Calculated properties

With r²SCAN, we obtain for ZrHfCS (P63mc) a colour CIELAB (L*) of 73, a colour CIELAB (a*) of 2, a colour CIELAB (b*) of 7 and a colour CIELAB (C*) of 7.